Simulation summary

r2SCAN+D4 gives As substituting for Te in Mg2SiTe4 (I-42m) (1 in 20) a net spin magnetisation per cell of 1 μ_B and a largest on-site spin moment of 0.292 μ_B.
r2SCAN+D3(BJ) predicts that a neutral phosphorus-site vacancy (site 1 of 2) in ordered Sr₂PCl₀.₅Br₀.₅ (P2/m) (32-atom cell) (remark: doubtful) has a net spin magnetisation per cell of 0.000 μ_B and a largest on-site spin moment of 0.000 μ_B.
GGA-PBEsol predicts that a neutral hafnium-site vacancy (site 4 of 5) in ordered Hf₂.₅Zr₀.₅N₂O₃ (Cm) (32-atom cell) has a net spin magnetisation per cell of 4 μ_B and a largest on-site spin moment of 1.092 μ_B.
LAK gives germanium at the aluminum position (site 3 of 5) in InAl₅Sb₆ (Pm) (1 in 10) (remark: doubtful) a net spin magnetisation per cell of 0.334 μ_B and a largest on-site spin moment of 0.050 μ_B.
TASK predicts that a neutral silicon-on-manganese antisite defect in MnAlSi (Pnma) (24-atom cell) (remark: doubtful: the moment doesn't fit the electron count, so bands are partly filled on this k-mesh) has a net spin magnetisation per cell of 2.798 μ_B and a largest on-site spin moment of 1.517 μ_B.
DFT-LDA gives S substituting for Br (next to 3 Pb) in a sheet of CaPb2Br6 (1 in 18) a net spin magnetisation per cell of 1 μ_B and a largest on-site spin moment of 0.429 μ_B.
DFT-LDA gives a neutral magnesium-site vacancy (next to 10 Mg and 2 Mn) in Mg₁₄MnGa (P-6m2) (48-atom cell) (remark: doubtful) a net spin magnetisation per cell of 10.79 μ_B.
GGA-PBEsol predicts that neutral interstitial iron in langasite Ba₃Fe₃Si₂TaO₁₄ (46-atom cell) (remark: not the ground state) has a net spin magnetisation per cell of 32 μ_B and a largest on-site spin moment of 3.645 μ_B.
r2SCAN+D3(BJ) predicts that iridium at the copper position in chalcopyrite copper indium sulfide (I-42d) (1 in 8) (remark: doubtful) has a net spin magnetisation per cell of 2.074 μ_B and a largest on-site spin moment of 0.981 μ_B.
r²SCAN predicts that a neutral aluminum-site vacancy (site 1 of 2) in Ga₂AlP₃ (Cm) (36-atom cell) (remark: doubtful: the moment doesn't fit the electron count, so bands are partly filled on this k-mesh) has a net spin magnetisation per cell of 2.667 μ_B and a largest on-site spin moment of 0.368 μ_B.
WC predicts that selenium at the chlorine position in LiBaInCl₆ (P312) (16.7% Se) has a net spin magnetisation per cell of 1 μ_B and a largest on-site spin moment of 0.512 μ_B.
r²SCAN gives a neutral indium-site vacancy in KInH (R-3m) (24-atom cell) (remark: doubtful: the moment doesn't fit the electron count, so bands are partly filled on this k-mesh) a net spin magnetisation per cell of 0.778 μ_B and a largest on-site spin moment of 0.056 μ_B.
AM05 gives N substituting for O (next to 1 Mn and 2 Ti) in TiMnO4 (P21/c) (1 in 24) a net spin magnetisation per cell of 1 μ_B and a largest on-site spin moment of 2.549 μ_B.
GGA-PBEsol predicts that tin at the gallium position (4-fold site) in Ga₄VO₈ (C2/m) (1 in 8) has a net spin magnetisation per cell of 2.944 μ_B and a largest on-site spin moment of 1.141 μ_B.
GGA-PBEsol gives cadmium at the gallium position in Sr₃Ga₃Si₂SbO₁₄ (P321) (16.7% Cd) a net spin magnetisation per cell of 1 μ_B and a largest on-site spin moment of 0.193 μ_B.
HSE03 gives a neutral nickel-site vacancy (site 2 of 3) in Y₂MnNi₄P₃ (P-4m2) (40-atom cell) a net spin magnetisation per cell of 18.3 μ_B and a largest on-site spin moment of 4.009 μ_B.
r²SCAN predicts that sodium at the calcium position in calcium orthostannate (Pbam) (1 in 8) has a net spin magnetisation per cell of 1 μ_B and a largest on-site spin moment of 0.173 μ_B.
GGA-PBEsol predicts that P substituting for O (site 2 of 3) in Ca3TeO6 (P21/c) (1 in 24) has a net spin magnetisation per cell of 1 μ_B and a largest on-site spin moment of 0.417 μ_B.
r²SCAN predicts that a neutral Zn vacancy (site 1 of 3) in MgZn6O7 (Imm2) (28-atom cell) has a net spin magnetisation per cell of 2 μ_B and a largest on-site spin moment of 0.398 μ_B.
HSE predicts that V substituting for Cr (4-fold site) in MgCr5Se8 (I-4m2) (1 in 10) has a net spin magnetisation per cell of 31 μ_B and a largest on-site spin moment of 3.916 μ_B.
r²SCAN gives aluminum at the silicon position in CaMoSiO₅ (C2/c) (1 in 4) a net spin magnetisation per cell of 7 μ_B and a largest on-site spin moment of 1.087 μ_B.
r2SCAN+rVV10 predicts that Co substituting for Mn in MnPS3 (C2/m) (1 in 6) has a net spin magnetisation per cell of 2 μ_B and a largest on-site spin moment of 4.371 μ_B.
revM11 gives a neutral magnesium-site vacancy (site 2 of 4) in ordered Mg₀.₅Zn₀.₅Se (Cm) (32-atom cell) a net spin magnetisation per cell of 2 μ_B and a largest on-site spin moment of 0.504 μ_B.
r²SCAN gives mercury at the indium position (site 1 of 2) in In₂PbBr₆ (R3) (1 in 8) a net spin magnetisation per cell of 1 μ_B and a largest on-site spin moment of 0.129 μ_B.